DFT results

When La5Ge2Si in I4/mcm is calculated with r²SCAN, the net moment is 0.09 μB per atom.